Simulation summary

[PBEsol] Zr2N2O [I4/mmm]: polycrystalline shear modulus in the Voigt-Reuss-Hill approximation = 38.83 GPa, VRH Young's modulus = 107.6 GPa, second-order elastic constant C11 = 189.8 GPa, second-order elastic constant C12 = 131.4 GPa, second-order elastic constant C13 = 127.5 GPa
[PET-OMAD-S (machine-learned potential)] Ga3LaPt [No. 107]: polycrystalline shear modulus in the Voigt-Reuss-Hill approximation = 30.04 GPa, VRH Young's modulus = 81.16 GPa, second-order elastic constant C11 = 120.3 GPa, second-order elastic constant C12 = 67.73 GPa, second-order elastic constant C13 = 74.92 GPa, second-order elastic constant C33 = 148.1 GPa
[PET-MAD-S 1.6 (machine-learned potential)] MgN2Ti3 [No. 194]: polycrystalline shear modulus in the Voigt-Reuss-Hill approximation = 85.29 GPa, VRH Young's modulus = 213.5 GPa, second-order elastic constant C11 = 276.4 GPa, second-order elastic constant C12 = 68.20 GPa, second-order elastic constant C13 = 83.35 GPa, second-order elastic constant C33 = 268.4 GPa
[SevenNet-l3i5 (machine-learned potential)] CuHg2InSe4 [No. 82]: polycrystalline shear modulus in the Voigt-Reuss-Hill approximation = 16.02 GPa, VRH Young's modulus = 43.23 GPa, second-order elastic constant C11 = 61.69 GPa, second-order elastic constant C12 = 41.72 GPa, second-order elastic constant C13 = 40.95 GPa, second-order elastic constant C33 = 59.43 GPa